Calculated properties

crystal; symmetry; method; result
NiCu4Al5; C2/m; DFT-PBE; "unit cell volume (20 atoms) 277.3 Å³; volume per atom 13.86 Å³"
orthorhombic CuTi₅; Cmmm, #65; DFT-HSE06; "unit cell volume 195.4 Å³; number of atoms in the cell 12; volume per atom 16.28 Å³"
NaInPaBr6; P-31c; r2SCAN+rVV10; volume of the conventional unit cell (18 atoms) 643.1 Å³
monoclinic ScSb₂Se₂S₂Br; C2/m, #12; SevenNet-l3i5 (machine-learned potential); "conventional cell volume 425.5 Å³; number of formula units Z 2; volume per atom 26.59 Å³"
AlWB MAB phase; -; DFT-r2SCAN; "volume of the unit cell 138.4 Å³; number of atoms in the cell 12"
cubic RhYSb; F-43m, #216; N12; "unit-cell volume 268.1 Å³; number of formula units Z 4; volume per atom 22.34 Å³"
tetragonal Ag₄Pt₅; I4/mmm, #139; DFT-r2SCAN; "cell volume V 287.4 Å³; number of formula units Z 2"
Fe2CoAl; F-43m; PET-OMat-S (machine-learned potential); volume of the unit cell (Z = 4) 183.4 Å³
tetragonal GaIn₅As₆; P-4m2, #115; DFT (LDA); "unit-cell volume 316.6 Å³; number of atoms in the cell 12"
monoclinic Ta₄AsTe₅; C2/m, #12; r2SCAN+rVV10; "unit cell volume 1025 Å³; number of formula units Z 4"
rhombohedral PtCrRb₄F₁₂; R-3m, #166; PET-OMat-S (machine-learned potential); cell volume V (hexagonal axes, 54 atoms) 1011 Å³
Mg2Cu3S4Te; R3m; DFT-PBEsol; unit cell volume (hexagonal axes, Z = 3) 612.2 Å³